Calculated properties

With EAM (force field), we obtain for Au₃Ag₄ (C2/m, #12) a unit cell volume of 242.8 Å³ and a number of formula units Z of 2.
With PET-OMat-S (machine-learned potential), we obtain for NaAs (F4̄3m, #216) a unit cell volume of 316.5 Å³, a number of atoms in the cell of 8 and a volume per atom of 39.56 Å³.
With PET-MAD-S 1.6 (machine-learned potential), we obtain for In4Sb3As (I-42m) a unit cell volume of 420.9 Å³, a number of formula units Z of 2 and a volume per atom of 26.31 Å³.
With GAM, we obtain for Sr2Cu2ZnO2Se2 (I4/mmm) a unit cell volume of 330.9 Å³, a number of formula units Z of 2 and a volume per atom of 18.38 Å³.
With r²SCAN+rVV10, we obtain for Ba₁₂MoZnSn₃P₁₁ (P1, #1) a unit cell volume (Z = 1) of 874.4 Å³ and a volume per atom of 31.23 Å³.
Calculations on Ca₂MgCoRh (C2/c, #15) with MACE-MPA-0 (machine-learned potential) yield a unit cell volume (20 atoms) of 438.5 Å³.
With PBE, we obtain for Mg3FeB8 (Cmmm) a unit cell volume (24 atoms) of 214.6 Å³.
Calculations on Sr₅Mo₃O₁₂ (P2₁/c, #14) with r2SCAN yield a unit cell volume of 545.6 Å³ and a number of atoms in the cell of 40.
Calculations on YCrFeCoC (Pmmm, #47) with PBEsol yield a unit cell volume (Z = 1) of 60.12 Å³.
Calculations on Be₉Mg₂Ga (P6̄2m, #189) with PBEsol yield a unit cell volume (12 atoms) of 133.0 Å³ and a volume per atom of 11.08 Å³.
With vdW-DF3-opt2, we obtain for Mo₃C₂ (R3̄c, #167) a unit cell volume (hexagonal axes, Z = 6) of 350.2 Å³ and a volume per atom of 11.67 Å³.
Calculations on Fe (Fm-3m) with RPBE (remark: doubtful) yield a unit cell volume (4 atoms) of 41.76 Å³ and a volume per atom of 10.44 Å³.
Calculations on Nb₃Mo₂ (Fmmm, #69) with r2SCAN yield a unit cell volume (Z = 4) of 338.6 Å³.
With r2SCAN, we obtain for LiCu7 (Fm-3m) a unit cell volume of 367.0 Å³, a number of formula units Z of 4 and a volume per atom of 11.47 Å³.
With optPBE-vdW, we obtain for Ba₃Al₂GeSi (Imm2, #44) a unit cell volume (14 atoms) of 447.6 Å³.
With rev-vdW-DF2, we obtain for BaCuSi (P6₃/mmc, #194) a unit cell volume (Z = 2) of 149.4 Å³ and a volume per atom of 24.90 Å³.